[DFT (r2SCAN)] rhombohedral HfZrAuC (R3m): states at Fermi level with spin-orbit coupling = 0.43 per eV per atom
[r2SCAN+rVV10] trigonal Sr3Ni2Cu2Sb4 (P-3m1): states at Fermi level with spin-orbit coupling = 0.49 per eV per atom
[DFT (r2SCAN)] orthorhombic Hf3Ti (Imm2): states at Fermi level with spin-orbit coupling = 0.75 per eV per atom, cohesive energy with spin-orbit coupling = 5.65 eV/atom
[DFT (r2SCAN)] tetragonal NiPt3Cu2 (P4/mmm): states at Fermi level with spin-orbit coupling = 0.75 per eV per atom, cohesive energy with spin-orbit coupling = 4.77 eV/atom